Computed values

Within LDA, strontium pyrophosphate [No. 12] (+2.25% [001]/[010] shear strain) is found to have a computed VBM–CBM gap of 4.72 eV.
Ge2 Ni3 Si2 Zr1 [No. 6] was studied in mBEEF, where its computed VBM–CBM gap equals 0.00 eV.